r2SCAN gives rhombohedral Sc2AsS (R-3m, #166) (spin-orbit: if heavy) an Allen–Dynes logarithmic average frequency of 23.5 meV and a r2SCAN λ⟨ω²⟩ with spin-orbit correction where applied of 208 meV². PBEsol gives orthorhombic Zr3Co3Ga intermetallic (Cmcm, #63) an Allen–Dynes logarithmic average frequency of 16.0 meV, a clean-limit London penetration depth of 71 nm, a clean-limit coherence length of 283 nm, a relative spread of the superconducting gap Δ_k across the Fermi surface of 36 % and a λ × mean-squared phonon energy of 165 meV². r2SCAN gives hexagonal Nb2CN (P6_3/mmc, #194) (spin-orbit: if heavy) an Allen–Dynes logarithmic average frequency of 26.8 meV, a clean-limit London penetration depth (r2SCAN, with any spin-orbit correction) of 48 nm, a r2SCAN superconducting coherence length in the clean limit, including any spin-orbit correction of 73 nm, a r2SCAN pairing gap variation over the Fermi surface, with spin-orbit correction if any of 18 % and a r2SCAN λ⟨ω²⟩ with spin-orbit correction where applied of 917 meV².